Calculated properties

r2SCAN+rVV10 predicts that trigonal Rb<sub>3</sub>PbGe<sub>2</sub>Cl<sub>9</sub> in P-3m1 has a conduction-band effective mass parallel to the ab plane of 0.35 m₀ and an electron effective mass along [001] of 0.32 m₀. r2SCAN+U gives RaSr2Mn2Si4O14 in C2 a conduction-band effective mass at 2° from the c axis of 3.1 m₀, a m<sub>e</sub>* along b of 7.9 m₀ and a CB effective mass m<sub>e</sub>* at 2° from the a* direction of 47 m₀. r²SCAN predicts that monoclinic Cs<sub>2</sub>TlPb<sub>2</sub>F<sub>7</sub> in C2/m has a m<sub>e</sub>* at 3° from a of 0.73 m₀, a m<sub>e</sub>* along b of 1.3 m₀ and an electron effective mass at 3° from the normal to the ab plane of 3.2 m₀. r²SCAN gives monoclinic Ca<sub>5</sub>ZnO<sub>6</sub> in C2/m an electron effective mass along [001] of 0.43 m₀, a m<sub>e</sub>* (⊥ bc) of 0.44 m₀ and a m<sub>e</sub>* along b of 0.46 m₀. r2SCAN+rVV10 predicts that Al2(SeO3)3·6H2O in P-62c has a conduction-band effective mass parallel to the ab plane of 12 m₀ and an electron effective mass along [001] of 6.8 m₀. r²SCAN predicts that NaCe5S8 in I-4 has a conduction-band effective mass parallel to the ab plane of 19 m₀ and an electron effective mass along [001] of 21 m₀. r2SCAN+rVV10 gives Na8Sb2Se in Immm a m<sub>e</sub>* along b of 0.13 m₀, an electron effective mass along [001] of 0.16 m₀ and an electron effective mass along a of 0.17 m₀. r2SCAN+rVV10 predicts that monoclinic Cs<sub>2</sub>NpCl<sub>4</sub>F<sub>2</sub> in C2/m has an electron effective mass along [001] of 12 m₀ and a m<sub>e</sub>* along b of 14 m₀. r²SCAN predicts that GdCmV2O8 in I-4m2 has a conduction-band effective mass parallel to the ab plane of 1.4 m₀ and an electron effective mass along [001] of 1.1 m₀. r2SCAN+U gives trigonal Na<sub>2</sub>NiTeO<sub>6</sub> in P-31c a conduction-band effective mass parallel to the ab plane of 3.2 m₀ and an electron effective mass along [001] of 3.6 m₀. r2SCAN+U gives orthorhombic CoO<sub>2</sub> in Pnma a m<sub>e</sub>* along b of 1.7 m₀ and an electron effective mass along a of 2.2 m₀. r²SCAN predicts that trigonal K<sub>3</sub>Na(NO<sub>3</sub>)<sub>2</sub> in P-3m1 has a conduction-band effective mass parallel to the ab plane of 12 m₀ and an electron effective mass along [001] of 6.5 m₀.